Formula & Space group & Functional & Bulk modulus [GPa] \\
\hline
tetragonal MnCu₃Zn₁₂ intermetallic & P4/mmm, no. 123 & r²SCAN & 110 \\
triclinic C₁₆H₂₀Cl₂FeMnN₆O₂ & P1̄, no. 2 & r2SCAN+rVV10 & 16 \\
monoclinic BaAg₂SiSe₂S₂ & C2, no. 5 & r2SCAN+rVV10 & 47 \\
tetragonal Ti₂V₂Ni intermetallic & I4/mmm, no. 139 & r²SCAN & 166 \\